Simulation summary

According to PET-OMAD-S (machine-learned potential), Al₂InP₃ (space group I-4m2) has a V/N of 22.0 A^3/atom.